{"compound": "apatite-type Sr10(PO4)6S", "method": "r2SCAN", "electron Fröhlich parameter αe": 4.86, "polaron binding energy E_pol (electron) [meV]": 206, "electron polaron effective mass [m₀]": 3.2, "Fröhlich electron-phonon coupling parameter for holes": 15.6, "average longitudinal optical (LO) phonon energy [meV]": 40}
{"compound": "Ba2La2ZnW2O12", "space_group": "R-3, no. 148", "method": "r2SCAN", "electron Fröhlich parameter αe": 5.78, "average longitudinal optical (LO) phonon energy [meV]": 59}